Simulation summary

Compound & Space group & Theory & Result \\
\hline
NbTa3O8 & Immm & DFT-PBEsol & cell volume 280.3 Å³; number of formula units Z 2 \\
MgAgAs-type hafnium nickel tin & - & DFT-PBE & cell volume 229.0 Å³; number of atoms in the cell 12 \\
BaMg3O4 & Cmmm & mBEEF & cell volume (Z = 2) 196.6 Å³ \\
beta-KFeSiO4 & - & r2SCAN+U & cell volume 215.0 Å³; number of atoms in the cell 14; volume per atom 15.36 Å³ \\
Ti6AgIn & P4/mmm & DFT (r2SCAN) & cell volume (8 atoms) 141.4 Å³ \\
K2Zn3P2I2 & Ima2 & DFT-PBE & cell volume (Z = 4) 1091 Å³ \\
ordered AlSe0.75S0.25 & P3m1 & r2SCAN+D3(BJ) & cell volume 192.3 Å³; number of atoms in the cell 8; volume per atom 24.04 Å³ \\
Mg7Zn2Fe21O39N & Cm & DFT (r2SCAN) & cell volume (140 atoms) 1492 Å³ \\
Na2CdSnS4 & I-42m & DFT (r2SCAN) & cell volume 428.0 Å³; number of atoms in the cell 16; volume per atom 26.75 Å³ \\
TiNiCuIn & F-43m & DFT (LDA) & cell volume 218.4 Å³; number of atoms in the cell 16 \\
Sc4InGaN2 & P-6m2 & DFT-PBEsol & cell volume 128.5 Å³; number of formula units Z 1 \\
Mg3Co2Ga3 & Pnma & DFT (r2SCAN) & cell volume 530.6 Å³; number of formula units Z 4 \\
Ba3Zn3AsPTeO14 & P3 & DFT-PBE & cell volume 353.4 Å³; number of formula units Z 1; volume per atom 15.37 Å³ \\
Tl2LiGaF6 & Fm-3m & DFT (r2SCAN) & cell volume (40 atoms) 549.5 Å³ \\
Ba3FeSn2O9 & P-3m1 & DFT (r2SCAN) & cell volume (15 atoms) 203.1 Å³ \\
La2P & Pnnm & HSE12s & cell volume 201.8 Å³; number of atoms in the cell 6 \\
Y2O2(O2) & C2/m & DFT (r2SCAN) & cell volume 154.2 Å³; number of atoms in the cell 12 \\
PdPtBr6 & P-31m & r2SCAN+rVV10 & cell volume 226.5 Å³; number of formula units Z 1 \\
Ti5VNiPd & Pmm2 & PET-OMat-S (machine-learned potential) & cell volume 121.5 Å³; number of formula units Z 1 \\
ScGaO3 & C2/m & DFT-PBE & cell volume 243.7 Å³; number of atoms in the cell 20 \\
Pt3Ag2Cu2 & I4mm & SevenNet-0 (machine-learned potential) & cell volume (Z = 2) 208.0 Å³; volume per atom 14.85 Å³ \\
Ti2PdPt & Pmm2 & MACE-MPA-0 (machine-learned potential) & cell volume (Z = 1) 62.37 Å³ \\
In2HfSiO7 & Cm & PET-OMat-S (machine-learned potential) & cell volume (Z = 2) 307.9 Å³ \\
Cs2CdGe3S8 & P2_12_12_1 & AM05 & cell volume (Z = 4) 1758 Å³ \\